La-Mg-Zn compound LaMg6Zn6 [Immm] by r²SCAN → E_hull 0.0 meV/atom, cohesive energy 1.97 eV per atom, electronic DOS g(EF) 0.27 per eV per atom, bare electronic specific heat coefficient γ 8.2 mJ/(mol K²), D_calc 4.60 g cm⁻³
dysprosium iron germanide (DyFeGe2) [P21/m] by r²SCAN → E_hull 83 meV/atom, electronic DOS g(EF) 0.47 per eV per atom, bare electronic specific heat coefficient γ 4.44 mJ/(mol K²), D_calc 8.33 g cm⁻³, net moment of the non-4f electrons 0.00 μB per formula unit